DFT results

Within DFT-HSE06, cubic pyrochlore scandium pyrogermanate is found to have a HSE06 Fermi surface complexity factor for electrons of 5.2, a smallest principal electron effective mass (HSE06) of 1.97 mₑ, a HSE06 electron effective mass along the heaviest direction of 1.97 mₑ, a min[E$_{CB2}$(k) − E$_{CB1}$(k)] for k near the CBM (HSE06) of 0.00 eV, an assured Fermi surface complexity factor for electrons from HSE06 of 5.2 and an assured conduction-band density of states effective mass at the HSE06 level of 5.91 mₑ.